Computed values

Q: What does r2SCAN give for ordered Sr0.5Ca0.5Au2 in P6/mmm, No. 191?
A: The worst-axis resistivity scaling figure of merit ρ0 × λ is 27.8 ×10⁻¹⁶ Ω m².

Q: What does r2SCAN+rVV10 give for NiRhSb6 in C2/m?
A: The worst-axis resistivity scaling figure of merit ρ0 × λ is 42.6 ×10⁻¹⁶ Ω m².